## Au₂CaF₈ [Pnnm]
r²SCAN results
theoretical band gap: 3.04 eV

## CInNbTa [P6̄m2], neutral carbon vacancy, calculated in a cell of 32 atoms
r²SCAN results
density of states within about 0.4 eV of the Fermi level: 0.425 states/eV per atom

## Ba₂Bi₃Pt₄Sn [P4̄m2]
r²SCAN+rVV10 results
states at the Fermi level: 0.55 per eV per atom

## GeMn₇N₂ [P4/mmm]
r²SCAN results
volume: 12.7 Å³/atom

## film of orthorhombic Hf₃AlN(001) on ilmenite-type CaSnO₃(101̄4)
r²SCAN+rVV10 results
shortest distance across: 2.04 Å
interface dipole: 0.52 eV

## Co2B6O9F3(NO3) [R-3]
r²SCAN+U+rVV10 results
volume: 9.2 Å³/atom

## AsBiNbTa [Pc]
r²SCAN results
mean distance from the Bi site to its 6 nearest neighbours: 2.800 Å

## bilayer with MoSi₂N₄ on top of PbI₂
r²SCAN+rVV10 with HSE06 band edges results
remark: this method failed a lab check: barrier for holes
hole barrier from the lower sheet into the upper: -0.820 eV

## O₆ScSr₂Ti [C2/m]
HSE results
theoretical gap of one spin: 5.08 eV

## HfTaTe4 [C2/m]
r²SCAN+rVV10 results
shear modulus: 22.8 GPa
Young's modulus: 54.9 GPa
Poisson ratio: 0.21
density: 8.35 g/cm³
hydrostatic bulk modulus: 28.2 GPa
universal anisotropy index: 1.5

## AsLa₅Se₄ [I4/mmm]
HSE results
theoretical band gap: 0.00 eV

## BBe₂F₂O₃Rb [R32]
r²SCAN results
bulk modulus: 56 GPa